Computed values

bismuth niobate [C2/c] by r2SCAN → volume of the conventional unit cell 316.6 Å³, number of formula units Z 4